r2SCAN+rVV10 run on C₂₀H₁₈N₄ (P1̄, #2) finished: elastic stiffness constant C45 = 4.1 GPa, elastic stiffness constant C46 = 3.6 GPa, elastic stiffness constant C56 = 2.4 GPa
r2SCAN run on MoW₅ (Cmmm, #65) finished: elastic stiffness constant C11 = 513 GPa, elastic stiffness constant C12 = 227 GPa, elastic stiffness constant C13 = 197 GPa, elastic stiffness constant C22 = 516 GPa, elastic stiffness constant C23 = 194 GPa, elastic stiffness constant C33 = 545 GPa
r2SCAN run on FeEr₃Si₃ (C2/m, #12) finished: elastic stiffness constant C11 = 192 GPa, elastic stiffness constant C12 = 58.1 GPa, elastic stiffness constant C13 = 35.3 GPa, elastic stiffness constant C22 = 186 GPa, elastic stiffness constant C23 = 60.4 GPa, elastic stiffness constant C33 = 202 GPa
r2SCAN run on GaPt₃Pd₄ (C2/m, #12) finished: elastic stiffness constant C44 = 63.1 GPa, elastic stiffness constant C55 = 34.3 GPa, elastic stiffness constant C66 = 79.0 GPa, elastic stiffness constant C15 = -23.6 GPa, elastic stiffness constant C25 = -0.5 GPa, elastic stiffness constant C35 = 29.9 GPa
r2SCAN+rVV10 run on NbHfSe₄ (C2/m, #12) finished: elastic stiffness constant C44 = 48.5 GPa, elastic stiffness constant C55 = 32.0 GPa, elastic stiffness constant C66 = 17.9 GPa, elastic stiffness constant C15 = -7.9 GPa, elastic stiffness constant C25 = -2.6 GPa, elastic stiffness constant C35 = -29.9 GPa
r2SCAN run on HP-clinoenstatite magnesium metasilicate finished: elastic stiffness constant C44 = 110 GPa, elastic stiffness constant C55 = 72.7 GPa, elastic stiffness constant C66 = 76.6 GPa, elastic stiffness constant C15 = 44.2 GPa, elastic stiffness constant C25 = 26.8 GPa, elastic stiffness constant C35 = 31.3 GPa
r2SCAN run on Bi₂Ni (C2/m, #12) finished: elastic stiffness constant C11 = 64.2 GPa, elastic stiffness constant C12 = 23.1 GPa, elastic stiffness constant C13 = 24.2 GPa, elastic stiffness constant C22 = 101 GPa, elastic stiffness constant C23 = 39.0 GPa, elastic stiffness constant C33 = 72.5 GPa
r2SCAN run on ZrSmF₇ (P2₁, #4) finished: elastic stiffness constant C46 = 2.8 GPa
r2SCAN run on Zr₄HfN₅ (I4/m, #87) finished: elastic stiffness constant C11 = 522 GPa, elastic stiffness constant C12 = 155 GPa, elastic stiffness constant C13 = 120 GPa, elastic stiffness constant C33 = 568 GPa, elastic stiffness constant C44 = 126 GPa, elastic stiffness constant C66 = 155 GPa
r2SCAN+rVV10 run on TiV2Te6 (P-1) finished: elastic stiffness constant C24 = -1.6 GPa, elastic stiffness constant C25 = -1.5 GPa, elastic stiffness constant C26 = -10.2 GPa, elastic stiffness constant C34 = -1.4 GPa, elastic stiffness constant C35 = -6.1 GPa, elastic stiffness constant C36 = -2.6 GPa
r2SCAN+rVV10 run on C₈H₈Cl₂N₄ (P1̄, #2) finished: elastic stiffness constant C24 = 2.2 GPa, elastic stiffness constant C25 = 0.5 GPa, elastic stiffness constant C26 = 6.9 GPa, elastic stiffness constant C34 = -1.3 GPa, elastic stiffness constant C35 = 2.3 GPa, elastic stiffness constant C36 = -1.3 GPa
r2SCAN run on Ta₃Zr₂Si₄ (P2₁/c, #14) finished: elastic stiffness constant C11 = 339 GPa, elastic stiffness constant C12 = 133 GPa, elastic stiffness constant C13 = 99.1 GPa, elastic stiffness constant C22 = 347 GPa, elastic stiffness constant C23 = 95.8 GPa, elastic stiffness constant C33 = 365 GPa
r2SCAN run on strontium selenate (Cmcm, #63) finished: elastic stiffness constant C44 = 23.5 GPa, elastic stiffness constant C55 = 5.2 GPa, elastic stiffness constant C66 = 15.8 GPa
r2SCAN+U run on Tl2Mn(H2P2O7)2·2H2O (P-1) finished: elastic stiffness constant C11 = 59.8 GPa, elastic stiffness constant C12 = 8.5 GPa, elastic stiffness constant C13 = 8.7 GPa, elastic stiffness constant C22 = 46.2 GPa, elastic stiffness constant C23 = 15.7 GPa, elastic stiffness constant C33 = 49.2 GPa
r2SCAN run on Sr₇Ba₂ (P3̄1m, #162) finished: elastic stiffness constant C11 = 24.2 GPa, elastic stiffness constant C12 = 6.5 GPa, elastic stiffness constant C13 = 2.6 GPa, elastic stiffness constant C33 = 24.1 GPa, elastic stiffness constant C44 = 5.4 GPa, elastic stiffness constant C15 = 4.7 GPa
r2SCAN run on ZnLa₆Ge₂S₁₄ (P3, #143) finished: elastic stiffness constant C11 = 101 GPa, elastic stiffness constant C12 = 44.1 GPa, elastic stiffness constant C13 = 46.5 GPa, elastic stiffness constant C33 = 94.7 GPa, elastic stiffness constant C44 = 36.6 GPa, elastic stiffness constant C14 = -3.4 GPa